{"compound": "Mg2PuH7", "space_group": "P41212, no. 92", "method": "r2SCAN shifted to the HSE06 gap", "ordinary refractive index at 589 nm": 2.87, "nc(589 nm)": 2.86}
{"compound": "IrHf2", "space_group": "I4/mcm, no. 140", "method": "r2SCAN", "interband ε2 at 3 eV": 13, "interband ε2 at 5 eV": 9.9}
{"compound": "ZrAg4", "space_group": "Immm", "system": "(001) surface, 14.5 Å film", "method": "HSE06", "average DOS within approximately ±0.2 eV of the Fermi level [states/eV per atom]": 0.402}
{"compound": "Zn5Zr", "space_group": "Cmmm, no. 65", "method": "r2SCAN", "CIE L*": 76, "colour parameter a*": 3, "CIELAB yellow-blue coordinate b*": 1, "CIELAB chroma": 3}
{"compound": "Sn4CaSe5", "space_group": "Immm, no. 71", "method": "HSE06 + spin-orbit coupling", "number density of carriers of each sign without doping at 300 K [per cm³]": 3.6e+16, "number density of carriers of each sign without doping at 600 K [per cm³]": 1.3e+18, "number density of carriers of each sign without doping at 900 K [per cm³]": 6.7e+18}
{"compound": "KHCl2", "space_group": "R-3m, no. 166", "method": "HSE06+BSE", "binding energy of the lowest zero-momentum exciton [eV]": 1.465, "excitation energy of the lowest-lying bright excitonic state [eV]": 5.149, "refractive index n at 589 nm with electron-hole interaction": 1.647}
{"compound": "Zn2HgSe3", "space_group": "Imm2, no. 44", "method": "r2SCAN+rVV10", "crystal density [g/cm3]": 6.45, "ΔE vs. competing phases [meV/atom]": 15, "E_coh per atom [eV per atom]": 2.66}
{"compound": "Ru2Si", "space_group": "Pnma, no. 62", "method": "r2SCAN", "net magnetic moment μ [Bohr magnetons per atom]": 0.00}
{"compound": "CuSbS", "space_group": "Pnma, no. 62", "system": "Bi at the Sb position, 1 out of 8", "method": "HSE06", "remark": "doubtful: it includes the strain energy of another functional's geometry", "substitutional energy [eV]": 0.19}
{"compound": "NaLi2CeBi2", "space_group": "P-3m1", "method": "r2SCAN+rVV10", "largest on-site spin moment (sphere-integrated) [μ_B]": 1.08}
{"compound": "MoNpTlO6", "space_group": "P-31c, no. 163", "method": "r2SCAN shifted to the HSE06 gap", "ordinary refractive index at 589 nm": 2.37, "nc(589 nm)": 2.11}
{"compound": "C2/m HgCdO2(11-1) on I-42d CuInSe2(110)", "method": "r2SCAN+rVV10", "ideal work of separation [J/m²]": 0.688, "shortest distance across the interface [angstrom]": 2.17, "interface dipole Δ [eV]": -0.701}